{"formula": "Sr2ScHfO6", "sg": "C2/m, #12", "xc": "DFT (r2SCAN)", "mean Sr Bader volume [Å^3]": 16.7, "mean Sc Bader volume [Å^3]": 8.1, "mean Hf Bader volume [Å^3]": 9.7, "mean O Bader volume [Å^3]": 14.3}
{"formula": "Ni3GeS4", "sg": "C2", "xc": "DFT (r2SCAN)", "ratio of bulk modulus to shear modulus": 2.23, "speed of sound (longitudinal) [km s⁻¹]": 5.38, "vt [km s⁻¹]": 2.85, "Debye velocity [km s⁻¹]": 3.18, "Debye temperature [K]": 368, "amorphous limit of the lattice thermal conductivity [W m⁻¹ K⁻¹]": 0.93}
{"formula": "CdAl2SeTe3", "sg": "P1, #1", "xc": "hybrid DFT (HSE06)", "calculated lowest direct band-gap energy E_dir [eV]": 2.522}
{"formula": "(NH4)2CrF5·6H2O", "sg": "P-3c1, #165", "xc": "r2SCAN+U+rVV10", "O 2p PDOS per atom integrated over occupied states": 5.0, "centre of gravity of the occupied O 2p states with respect to the top of the valence band [eV]": -4.12, "F 2p PDOS per atom integrated over occupied states": 5.7, "centre of gravity of the occupied F 2p states with respect to the top of the valence band [eV]": -2.29}
{"formula": "BaCa3Zn3", "sg": "R-3m", "xc": "DFT (r2SCAN)", "plasma frequency ωp [eV]": 2.44, "√⟨v_F²⟩ [×10⁵ m/s]": 3.74, "electrical resistivity times electron MFP [×10⁻¹⁶ Ω m²]": 34.1, "minimum plasma frequency [eV]": 2.35, "largest intraband plasma frequency [eV]": 2.49, "resistivity scaling figure of merit ρλ for the best axis [×10⁻¹⁶ Ω m²]": 32.9}
{"formula": "YSc2Cu2Ga2", "sg": "R-3m, #166", "xc": "DFT (r2SCAN)", "size of the Ga NMR quadrupolar coupling CQ [MHz]": 16.8, "frequency of the uppermost Ga NQR line [MHz]": 8.40}
{"formula": "Y2NiIr3Si4", "sg": "P-4m2, #115", "xc": "DFT (r2SCAN)", "mean Y Bader volume [Å^3]": 14.3, "mean Ni Bader volume [Å^3]": 13.8, "mean Ir Bader volume [Å^3]": 25.0, "mean Si Bader volume [Å^3]": 11.3}
{"formula": "WPt3S8", "sg": "P-3m1, #164", "xc": "r2SCAN+rVV10", "cell volume per atom [Å³/atom]": 18.9}
{"formula": "CeCo9Si4", "sg": "I4/mcm", "xc": "DFT (r2SCAN)", "net magnetic moment μ [μB per atom]": 0.78}
{"formula": "LaPt2Al2", "sg": "P4/mmm, #123", "case": "at the lattice parameters of LaPt2Zn2", "xc": "DFT (r2SCAN)", "lowest zone-center optical phonon frequency (negative if imaginary) [1/cm]": 90.57, "phonon-limited basal-plane resistivity at room temperature [μΩ·cm]": 17.69, "phonon-induced electrical resistivity in the c direction at room temperature [μΩ·cm]": 61.59, "λep": 0.709, "electron MFP at room temperature [nm]": 4.763}
{"formula": "Co(0001) on an andalusite-type Al2SiO5(101) substrate", "xc": "r2SCAN+rVV10", "separation between the metal and substrate slabs [Å]": 1.62}
{"formula": "Sn2O(CN2)", "sg": "Pccn", "case": "Sb on Sn's site", "xc": "r2SCAN with HSE06 band edges", "remark": "further charges may be stable", "(-3/+1) level relative to the valence band maximum [eV]": 1.43, "(-3/+1) level's depth below the conduction band minimum [eV]": 0.56}
{"formula": "Na2AgTiF8", "sg": "Cmmm, #65", "xc": "DFT (r2SCAN)", "net magnetic moment μ [μB per atom]": 0.00}
{"formula": "YScIrO6", "sg": "P-31c, #163", "xc": "DFT (r2SCAN)", "G [GPa]": 67.6, "Young's modulus E [GPa]": 177, "Poisson's ratio σ": 0.31, "density [g/cm^3]": 6.12, "K [GPa]": 148, "universal anisotropic index": 0.52}
{"formula": "Li8TaO6", "sg": "P-1", "xc": "DFT (r2SCAN)", "mean Li Bader volume [Å^3]": 2.9, "mean Ta Bader volume [Å^3]": 10.8, "mean O Bader volume [Å^3]": 16.0}
{"formula": "Ba3ScIrO6", "sg": "R-3c", "xc": "DFT (r2SCAN)", "wavenumber of the highest-lying longitudinal polar phonon [1/cm]": 596}
{"formula": "lanthanum nickel dicarbide (LaNiC2)", "sg": "Amm2, #38", "xc": "DFT (r2SCAN)", "N_5d(EF) of La in states/(eV·La atom)": 0.92, "N_4f(EF) of La in states/(eV·La atom)": 0.086, "N_3d(EF) of Ni in states/(eV·Ni atom)": 0.39, "N_2p(EF) of C in states/(eV·C atom)": 0.22}
{"formula": "CdGa4As4S", "sg": "R3m, #160", "case": "600 K", "xc": "DFT (r2SCAN)", "a-axis phonon thermal conductivity κph [W m⁻¹ K⁻¹]": 8.3, "lattice thermal conductivity κl in the b direction [W m⁻¹ K⁻¹]": 8.3, "lattice part of the thermal conductivity along c [W m⁻¹ K⁻¹]": 4.1}
{"formula": "Ru9Al3B8", "sg": "P-62m, #189", "xc": "DFT (r2SCAN)", "principal component of the electric field gradient at the aluminum site [×10²¹ V/m²]": -2.18, "Al-site field-gradient asymmetry parameter": 0.29, "size of the Al NMR quadrupolar coupling CQ [MHz]": 7.73, "frequency of the uppermost Al NQR line [MHz]": 2.28}
{"formula": "Sb2TeCl", "sg": "R-3m, #166", "xc": "r2SCAN+rVV10", "net magnetic moment μ [μB per atom]": 0.00}
{"formula": "R-3m Bi(0001) on F-43m AgI(111)B", "xc": "r2SCAN+rVV10", "d_min (film–substrate) [Å]": 3.03, "interface dipole potential [eV]": -0.992}
{"formula": "L21 CuAuZn2", "xc": "DFT (r2SCAN)", "calculated band gap with SOC [eV]": 0.00}
{"formula": "WNi5PtCu5", "sg": "Cm", "xc": "MS-PBEl", "calculated bandgap energy [eV]": 0.00}
{"formula": "LiBiS2", "sg": "R-3m, #166", "xc": "hybrid DFT (HSE06)", "calculated bandgap energy [eV]": 1.99}
{"formula": "ScWN3", "sg": "P21/m, #11", "case": "carbon at the nitrogen position (C_N), 2e site (0.63, 0.25, 0.11), in equilibrium with the decomposition products of the host", "xc": "r2SCAN with HSE06 band edges", "remark": "further charges may be stable", "E_form at the VBM (q = +3) [eV]": 2.11, "E_form at the VBM (q = +2) [eV]": 2.45, "E_form at the VBM (q = +1) [eV]": 3.16, "E_form at the VBM (q = 0) [eV]": 3.84, "E_form at the VBM (q = -1) [eV]": 4.83}
{"formula": "TlOsO3", "sg": "P1", "xc": "DFT (r2SCAN)", "E_form [eV/atom]": -1.07}
{"formula": "CeZn3", "sg": "Pnma, #62", "case": "(100) slab, outermost layer Zn, subsurface Zn and CeZn", "xc": "DFT (r2SCAN)", "workfunction [eV]": 3.92}
{"formula": "Mg2OSe", "sg": "Pmmn, #59", "case": "self-localized electron", "xc": "DFT (r2SCAN)", "remark": "no self-trapped carrier was found", "polaron binding energy [eV]": 0.00}
{"formula": "K2Fe(HPO4)(H2PO4)F2", "sg": "P21, #4", "xc": "r2SCAN+U", "K 3p PDOS per atom integrated over occupied states": 6.0, "centre of gravity of the occupied K 3p states with respect to the top of the valence band [eV]": -10.78, "Fe 3d PDOS per atom integrated over occupied states": 5.5, "centre of gravity of the occupied Fe 3d states with respect to the top of the valence band [eV]": -5.65, "H 1s PDOS per atom integrated over occupied states": 0.4, "centre of gravity of the occupied H 1s states with respect to the top of the valence band [eV]": -7.64}
{"formula": "Sc2NiRhAl4", "sg": "Amm2, #38", "xc": "DFT (r2SCAN)", "density of electronic states at εF [per eV per atom]": 0.57}
{"formula": "wurtzite aluminium nitride", "case": "nitrogen vacancy hopping, charge state +3", "xc": "hybrid DFT (HSE06)", "remark": "not checked against measurements", "activation energy for one hop over the second-shortest distance (3.11 Å) [eV]": 3.14}
{"formula": "Sb2F7", "sg": "P21/m", "case": "electrons", "xc": "r2SCAN with spin–orbit coupling", "Seebeck coefficient (1e+18 cm⁻³ doping, 600 K) [uV/K]": -724, "Seebeck coefficient (1e+19 cm⁻³ doping, 600 K) [uV/K]": -526, "Seebeck coefficient (1e+20 cm⁻³ doping, 600 K) [uV/K]": -328, "Seebeck coefficient (1e+21 cm⁻³ doping, 600 K) [uV/K]": -133}